formula, symmetry, functional, remark, result
Si6C5Sn, P3m1, rev-vdW-DF2, -, unit cell volume (12 atoms) 154.4 Å³; volume per atom 12.87 Å³
KFePtO4, P2/m, r2SCAN+U, -, unit cell volume (7 atoms) 101.3 Å³
Pb4HgSeTe4, I4/mmm, DFT (PBEsol), -, unit-cell volume (20 atoms) 633.5 Å³
Heusler TiAlRu2, Fm-3m, PET-MAD-S 1.6 (machine-learned potential), -, volume of the unit cell 221.9 Å³; number of formula units Z 4; volume per atom 13.87 Å³
HfNb4, R-3m, BLYP, -, "unit cell volume (hexagonal axes, Z = 3) 293.3 Å³"
NiOsIr2, I4/mmm, r2SCAN meta-GGA, -, volume of the unit cell 106.5 Å³; number of atoms in the cell 8
B2 TiRu, Pm-3m, DFT (PBEsol), -, volume of the conventional unit cell (Z = 1) 28.34 Å³
AlW3, Fm-3m, DFT-LDA, -, volume of the conventional unit cell 240.7 Å³; number of atoms in the cell 16
SnPb5Si4Ge2, Cm, DFT (PBEsol), -, volume of the conventional unit cell 707.5 Å³; number of atoms in the cell 24
VNiP, F-43m, r2SCAN meta-GGA, -, cell volume (12 atoms) 159.6 Å³; volume per atom 13.30 Å³
ordered Sn0.5Ge0.5SSe, C2, PET-OMAD-S (machine-learned potential), doubtful: it relaxed to a cell whose proportions differ from the given one's by over 8%, unit cell volume 283.9 Å³; number of atoms in the cell 12
K2SrMgBi2, P-4m2, HSE06 hybrid DFT, -, cell volume V (Z = 1) 237.2 Å³; volume per atom 39.54 Å³
Sn3Se4Te2, P3m1, rVV10, -, cell volume V (9 atoms) 260.5 Å³
chalcopyrite silver indium telluride, -, DFT (PBE), -, volume of the unit cell (Z = 4) 570.3 Å³
ordered K0.6Li0.4I, Imm2, MACE-MPA-0 (machine-learned potential), -, unit-cell volume (20 atoms) 824.8 Å³
VAu3, Pm-3m, DFT-LDA, -, unit cell volume (Z = 1) 65.43 Å³; volume per atom 16.36 Å³
Bi6MoO9Cl6, P21/m, r2SCAN+D4, -, conventional cell volume (44 atoms) 780.1 Å³
La2Y2PSbBi2, P2/m, r2SCAN+D3(BJ), -, unit cell volume (8 atoms) 248.3 Å³
KNaTeO3, P-3, r2SCAN meta-GGA, -, volume of the conventional unit cell 214.6 Å³; number of formula units Z 2
thorium oxytelluride, P4/nmm, vdW-DF3-opt2, -, volume of the unit cell 129.1 Å³; number of formula units Z 2
Zr6MnCu, Cmmm, vdW-DF3-opt2, -, cell volume (Z = 2) 310.3 Å³
NbW2Al8, C2/m, DFT (PBE), -, conventional cell volume 340.8 Å³; number of formula units Z 2; volume per atom 15.49 Å³
yttrium oxyhydroxide, P63mc, r2SCAN+rVV10, -, volume of the unit cell (8 atoms) 84.80 Å³
Pd5PbSb, P4/mmm, r2SCAN meta-GGA, -, volume of the conventional unit cell (Z = 1) 125.2 Å³
wolframite indium tantalate, -, rev-vdW-DF2, -, volume of the unit cell 147.1 Å³; number of formula units Z 2
Ge8S4Te3Se, Cm, rev-vdW-DF2, -, conventional cell volume 774.3 Å³; number of formula units Z 2
GdSi2, P6/mmm, r2SCAN meta-GGA, -, unit cell volume (3 atoms) 57.96 Å³; volume per atom 19.32 Å³
Ni3Pd3SnTe2, I4mm, r2SCAN meta-GGA, -, unit cell volume 311.9 Å³; number of atoms in the cell 18
In5P3As2, R3m, PET-MAD-S 1.6 (machine-learned potential), -, unit cell volume (hexagonal axes) 803.1 Å³; number of formula units Z 3
CaYON, P4/mmm, r2SCAN meta-GGA, -, unit cell volume 57.08 Å³; number of formula units Z 1
cobalt monosilicide, Pnma, HSE06 hybrid DFT, -, volume of the conventional unit cell (8 atoms) 89.10 Å³
YSc2S3, P-3m1, r2SCAN meta-GGA, -, unit-cell volume 112.8 Å³; number of formula units Z 1